{"formula": "quartz-type germanium dioxide", "case": "Va(Ge)-P(Ge) associate", "xc": "HSE06", "remark": "the host may rearrange around P_Ge–v_Ge(+1); P_Ge–v_Ge can rearrange into a lower defect; v_Ge can rearrange into a lower defect", "binding energy Eb for Fermi level at the host's own trapped hole's level (positive if bound) [eV]": 1.27, "binding energy Eb for Fermi level in the middle of the gap (positive if bound) [eV]": 1.27}
{"formula": "hexagonal La2O3", "sg": "P-3m1", "case": "Y on La's site next to a vacancy of O", "xc": "HSE06", "binding energy Eb for (Y(La)–Va(O)) (q = +2) from Y(La) (q = 0) + Va(O) (q = +2) (positive if bound) [eV]": 0.39, "binding energy Eb for (Y(La)–Va(O)) (q = +1) from Y(La) (q = 0) + Va(O) (q = +1) (positive if bound) [eV]": 0.13, "binding energy Eb for (Y(La)–Va(O)) (q = 0) from Y(La) (q = 0) + Va(O) (q = 0) (positive if bound) [eV]": 0.12, "binding energy Eb for (Y(La)–Va(O)) (q = -2) from Y(La) (q = 0) + Va(O) (q = -2) (positive if bound) [eV]": 0.06}
{"formula": "monoclinic ZrO2", "sg": "P21/c", "case": "C on O's site next to Cl on O's site", "xc": "r2SCAN", "remark": "the host may rearrange around C_O–Cl_O(+7); C_O–Cl_O(+7) may not be converged; C_O(+6) may not be converged; a level of C_O–Cl_O may be missing", "binding energy Eb for (C(O)–Cl(O)) (q = +7) from C(O) (q = +6) + Cl(O) (q = +1) (positive if bound) [eV]": -0.17}
{"formula": "wurtzite gallium nitride", "case": "Mg(Ga)-Al(Ga) associate", "xc": "HSE06", "binding energy Eb for Fermi level at the valence band maximum (positive if bound) [eV]": 0.03, "binding energy Eb for Fermi level in the middle of the gap (positive if bound) [eV]": 0.03, "binding energy Eb for Fermi level at the conduction band minimum (positive if bound) [eV]": 0.03, "binding energy Eb for neutral pair from neutral constituents (positive if bound) [eV]": 0.03}
{"formula": "monoclinic hafnium oxide", "case": "Va(Hf)-S(O) associate", "xc": "HSE06", "remark": "the host may rearrange around S_O–v_Hf(+4); S_O–v_Hf can rearrange into a lower defect; S_O(+8) may not be converged; v_Hf(+1) can rearrange into a lower defect; the host may rearrange around v_Hf(+1); a lower state of v_Hf(+1) may be missing", "binding energy Eb for Fermi level at the host's own trapped hole's level (positive if bound) [eV]": 5.69}
{"formula": "quartz (silica)", "sg": "P3₂21", "case": "Mg(Si)-Al(Si) associate", "xc": "r2SCAN", "remark": "the host may rearrange around Mg_Si(0)", "binding energy Eb for (Al(Si)–Mg(Si)) (q = -1) from Al(Si) (q = -1) + Mg(Si) (q = 0) (positive if bound) [eV]": 0.53}
{"formula": "cubic yttrium oxide", "case": "Va(O)-Ge(Y) associate", "xc": "r2SCAN", "remark": "some electrons of Ge_Y(-2) may be the host's own", "binding energy Eb for (Ge(Y)–Va(O)) (q = -2) from Ge(Y) (q = -2) + Va(O) (q = 0) (positive if bound) [eV]": 1.75}
{"formula": "theta-alumina", "sg": "C2/m", "case": "N(O)-N(O) associate", "xc": "HSE06", "binding energy Eb for Fermi level at the valence band maximum (positive if bound) [eV]": 1.57, "binding energy Eb for Fermi level in the middle of the gap (positive if bound) [eV]": 0.76, "binding energy Eb for Fermi level at the conduction band minimum (positive if bound) [eV]": -0.59, "binding energy Eb for neutral pair from neutral constituents (positive if bound) [eV]": 2.02}
{"formula": "CuAu-I ordered InGaAs₂", "case": "Hᵢ-Te(As) associate, alloy with ordered site occupancy", "xc": "r2SCAN", "binding energy Eb for (Te(As)–Hᵢ) (q = +2) from Te(As) (q = +1) + Hᵢ (q = +1) (positive if bound) [eV]": -0.36}
{"formula": "HZO (HfZrO₄)", "sg": "Pc", "case": "Sr(Hf)-Al(Zr) associate, alloy with ordered site occupancy", "xc": "HSE06", "binding energy Eb for Fermi level in the middle of the gap (positive if bound) [eV]": -0.03, "binding energy Eb for Fermi level at the conduction band minimum (positive if bound) [eV]": -0.03}
{"formula": "β-gallium oxide", "sg": "C2/m", "case": "Fe(Ga)-Be(Ga) associate", "xc": "r2SCAN", "binding energy Eb for (Be(Ga)–Fe(Ga)) (q = +1) from Be(Ga) (q = 0) + Fe(Ga) (q = +1) (positive if bound) [eV]": 0.88, "binding energy Eb for (Be(Ga)–Fe(Ga)) (q = 0) from Be(Ga) (q = 0) + Fe(Ga) (q = 0) (positive if bound) [eV]": 0.76, "binding energy Eb for (Be(Ga)–Fe(Ga)) (q = -1) from Be(Ga) (q = -1) + Fe(Ga) (q = 0) (positive if bound) [eV]": 0.08, "binding energy Eb for (Be(Ga)–Fe(Ga)) (q = -2) from Be(Ga) (q = -1) + Fe(Ga) (q = -1) (positive if bound) [eV]": -0.29}
{"formula": "zinc-blende ZnS", "sg": "F-43m", "case": "Ag on Zn's site next to Na on Zn's site", "xc": "HSE06", "binding energy Eb for (Ag(Zn)–Na(Zn)) (q = 0) from Ag(Zn) (q = +1) + Na(Zn) (q = -1) (positive if bound) [eV]": 0.96, "binding energy Eb for (Ag(Zn)–Na(Zn)) (q = -1) from Ag(Zn) (q = 0) + Na(Zn) (q = -1) (positive if bound) [eV]": 0.18, "binding energy Eb for (Ag(Zn)–Na(Zn)) (q = -2) from Ag(Zn) (q = -1) + Na(Zn) (q = -1) (positive if bound) [eV]": -0.49}
{"formula": "diamond cubic silicon", "sg": "Fd3̄m", "case": "Sn(Si)-Sb(Si) associate", "xc": "HSE06", "binding energy Eb for (Sb(Si)–Sn(Si)) (q = +1) from Sb(Si) (q = +1) + Sn(Si) (q = 0) (positive if bound) [eV]": 0.01}
{"formula": "3C-SiC", "sg": "F-43m", "case": "vacancy of Si next to interstitial H", "xc": "HSE06", "remark": "v_Si–H_i can rearrange into a lower defect; v_Si can rearrange into a lower defect", "binding energy Eb for Fermi level in the middle of the gap (positive if bound) [eV]": 3.71, "binding energy Eb for Fermi level at the conduction band minimum (positive if bound) [eV]": 3.70, "binding energy Eb for neutral pair from neutral constituents (positive if bound) [eV]": 4.82}
{"formula": "zinc-blende gallium phosphide", "sg": "F4̄3m", "case": "Va(Ga)-Si(Ga) associate", "xc": "HSE06", "remark": "Si_Ga–v_Ga can rearrange into a lower defect; v_Ga can rearrange into a lower defect", "binding energy Eb for (Si(Ga)–Va(Ga)) (q = +1) from Si(Ga) (q = +1) + Va(Ga) (q = 0) (positive if bound) [eV]": 0.14, "binding energy Eb for (Si(Ga)–Va(Ga)) (q = 0) from Si(Ga) (q = +1) + Va(Ga) (q = -1) (positive if bound) [eV]": 0.63, "binding energy Eb for (Si(Ga)–Va(Ga)) (q = -1) from Si(Ga) (q = +1) + Va(Ga) (q = -2) (positive if bound) [eV]": 0.84, "binding energy Eb for (Si(Ga)–Va(Ga)) (q = -2) from Si(Ga) (q = +1) + Va(Ga) (q = -3) (positive if bound) [eV]": 1.09}
{"formula": "2H-molybdenum disulfide", "case": "O(S)-Nb(Mo) associate", "xc": "r2SCAN", "binding energy Eb for (Nb(Mo)–O(S)) (q = -1) from Nb(Mo) (q = -1) + O(S) (q = 0) (positive if bound) [eV]": 0.22}